Simulation summary

Cu2AuGaSe4 (space group No. 121)
functional: r2SCAN
unit-cell volume (Z = 2): 355.4 Å³

SrC2N2S2 (space group C2/c)
functional: PBEsol
unit cell volume (28 atoms): 520.0 Å³